Computed values

At the r²SCAN level, Na2YBiTe3Se [Pm] (+1% biaxial strain in the (010) plane) shows a maximum first-shell bond length around bismuth of 3.178 Å and an out-of-plane strain ε⊥ for the (010) orientation of -0.510 %.